Simulation summary

Q: What does r2SCAN shifted to the HSE06 gap give for K$_{2}$CuMnS$_{4}$ (Fddd, No. 70)?
A: The theoretical absorption onset relative to the band gap is 0.22 eV, the direct absorption edge (α = 10 μm⁻¹) is 1.38 eV, the direct-transition absorption coefficient α(589 nm) is 16 per μm and the photovoltaic efficiency limit of a 0.5 μm film from direct optical transitions is 24.2 %.

Q: What does HSE give for LaPtAl$_{4}$Ge$_{2}$ (R-3m, No. 166)?
A: The lowest zone-centre optic mode frequency (negative when imaginary) is 62.90 cm⁻¹.